Simulation summary

HSE06 with spin–orbit coupling gives conduction electrons in monoclinic Cu2CdGeSe2S2 (C2) a maximum S²σ/τ at room temperature of 1.5 ×10¹⁰ W/(m K² s), a maximum S²σ/τ at 600 K of 6.2 ×10¹⁰ W/(m K² s) and a maximum S²σ/τ at 900 K of 14 ×10¹⁰ W/(m K² s).
r2SCAN+rVV10 predicts that monoclinic MnSn3O8 (101) (P2_1/c) has a γ_surf of 1.61 J/m2.
r²SCAN gives monoclinic Sr2AgMoO6 (P2_1/c) an AFM–PM transition temperature TN of 63 K, a mean-field critical temperature of 96 K, a θCW of -81 K, a spin-wave bandwidth of 56 meV, a spin-wave velocity vsw (maximum) of 50 km/s and a lowest magnon propagation speed of 15 km/s.
r²SCAN predicts that CuMnPtS4 (Imma) has a computed band gap with SOC of 0.00 eV.
r2SCAN+rVV10 gives monoclinic C6H20Cl4N4 (C2/m) a mean Bader charge on carbon atoms of 0.17 e, a mean Bader charge on hydrogen atoms of 0.33 e, a mean Bader charge on nitrogen atoms of -1.13 e and a mean Bader charge on chlorine atoms of -0.76 e.
DD-r2SCANH with spin-orbit coupling gives GeC6P2H18Cl4 (P21/c) a difference between the lowest direct and fundamental band gaps (E_dir − Eg) in DD-r2SCANH of 0.01 eV.
r²SCAN gives La2Ni4RhSi3 (P-4m2) an occupation n_5d per La atom of 2.3, a La 5d-band center vs. EF (occupied states) of -2.87 eV, an occupation n_4f per La atom of 0.2, a La 4f-band center vs. EF (occupied states) of -1.98 eV, an occupation n_3d per Ni atom of 8.8 and a Ni 3d-band center vs. EF (occupied states) of -2.14 eV.
r2SCAN+SOC predicts that cubic Na2Rh (Fm-3m) (at 2 GPa) has a total magnetic moment per atom of 0.22 μB/atom.
r²SCAN gives monoclinic K2YBiSe2S2 (P2/m) a ΔHf of -1.53 eV atom⁻¹.
r²SCAN predicts that Hf3Zr5N8 (R-3m) has an imaginary part of the dielectric constant due to interband transitions at 3 eV of 0.83 and an imaginary part of the dielectric constant due to interband transitions at 5 eV of 3.0.
PET-OMAD-S (machine-learned potential) predicts that P substituting for As in Sr2Ru2As2N (C2/m) (1 in 8) has a ΔE_sub of -0.46 eV.
r2SCAN+DMFT at 600 K, paramagnetic gives BaVO3 (P63/mmc) (double counting: following, bands: r2scan, kelvin: 600) a DMFT bandgap Eg in the PM phase of 0.0 eV, a DMFT long-time local moment along one axis in the paramagnetic state, maximum over sites of 0.68 μ_B and a largest unscreened (instantaneous) local moment along one axis within DMFT of 1.66 μ_B.
r²SCAN predicts that LaMnN2 (Pmmn) has a me*[100] of 0.37 m0, a b-axis electron effective mass of 0.46 m0 and an electron effective mass along [001] of 2.4 m0.
r2SCAN with spin–orbit coupling predicts that trigonal TlGdMo2O8 (P-3m1) has a spin magnetization of 0.34 T.
EAM (force field) predicts that rhombohedral Pt4Cu3 (R3) has a B0 of 210 GPa.
r²SCAN gives tetragonal KCrF2Cl2 (P4/mmm) (remark: not the ground state) a total magnetic moment per atom of 0.50 μB/atom.
HSE06 with spin–orbit coupling predicts that conduction electrons in rhombohedral SrZrN2 (R-3m) has a thermopower at room temperature for a doping level of 1e+18 cm⁻³ of -464 μV/K, a thermopower at room temperature for a doping level of 1e+19 cm⁻³ of -270 μV/K, a thermopower at room temperature for a doping level of 1e+20 cm⁻³ of -104 μV/K and a thermopower at room temperature for a doping level of 1e+21 cm⁻³ of -26 μV/K.
PBEsol+DMFT gives a substitutional Zn impurity at the Li site (ZnLi) in rhombohedral LiFeTi2O6 (R3) (1 in 4) (remark: not the ground state) a highest long-lived on-site d-electron moment in the paramagnetic (PM) phase of 4.698 μ_B and an instantaneous d-shell moment (maximum over sites) of 4.730 μ_B.
HSE06 gives Sr7CrTi6Ir2O24 (Cm) a theoretical density of 5.99 g/cm3 and an energy relative to competing phases of 59 meV per atom.
r²SCAN predicts that monoclinic P2Se5 (P2_1/c) has an atomization energy per atom of 2.81 eV atom⁻¹.
r2SCAN+rVV10 predicts that K3MgIn3Br8 (R-3m) has a convex hull distance ΔE_hull of 62 meV per atom, a cohesive energy of 3.00 eV atom⁻¹ and a theoretical density of 3.43 g/cm3.
r²SCAN predicts that rhombohedral Ag3Bi3TiS8 (R-3m) has an EFG tensor eigenvalue Vzz for Ag of 1.17 ×10²¹ V/m², an Ag quadrupolar asymmetry parameter ηQ of 0.58, an EFG tensor eigenvalue Vzz for Bi of 6.01 ×10²¹ V/m², a Bi quadrupolar asymmetry parameter ηQ of 0.02, an absolute value of eQV_zz/h at the bismuth nucleus of 61.3 MHz and a highest ν_NQR(Bi) of 10.2 MHz.
the study of adsorption in the RPA (on RPBE's orbitals and r2SCAN's structures) gives tetragonal BeGeP2 (110) (I-42d) (sites: 1) an adsorption energy ΔE_ads of O at the random-phase approximation (RPA) level of -0.17 eV, an adsorption energy ΔE_ads of S at the random-phase approximation (RPA) level of -0.36 eV and an adsorption energy difference (O minus S) in the random phase approximation of 0.18 eV.
r²SCAN gives YMo2Ge2C (P4/mmm) a modulus of elasticity in shear of 78.2 GPa, a Young's modulus of 204 GPa, a Poisson's coefficient ν of 0.30, a theoretical density of 7.46 g/cm3, a bulk modulus of 172 GPa and a universal anisotropic index of 0.86.